Computed values

crystal & space group & functional & band center of the strongest IR absorption [cm-1] & absolute infrared intensity of the most intense band [km/mol] & ΣI_IR [km/mol] & highest polar longitudinal optical phonon frequency [cm-1] \\
\hline
MnRh$_2$Se$_4$ & Fd$\bar{3}$m & r2SCAN and HSE06 & 255 & 151 & 322 & 258 \\
SrGeRuO6 & P-31c & r2SCAN and HSE06 & 483 & 3155 & 7861 & 720 \\
Cs2SrV4O12 & P4/mmm & r2SCAN & 846 & 9047 & 14680 & 1025 \\
Mg$_3$Al$_2$N$_4$ & C2/c & r2SCAN & 584 & 1721 & 8678 & 869 \\